First-principles data

We ran r2SCAN on ordered In0.25Ga0.25Al0.5Sb0.5As0.5 in Cm, #8 and found that its unit-cell volume (16 atoms) is 435.3 Å³.

We ran r2SCAN on the hafnium tungsten oxide Hf15WO32 in P1, #1 and found that its unit-cell volume is 551.5 Å³ and its number of formula units Z is 1.

We ran r2SCAN+rVV10 on Rb3Ce3InSe8 in R-3m and found that its unit cell volume (hexagonal axes, 45 atoms) is 1499 Å³ and its volume per atom is 33.32 Å³.

When the iridium copper boride Ir4CuB3 in Pmmm, #47 is calculated with r2SCAN, the cell volume (Z = 2) is 180.5 Å³.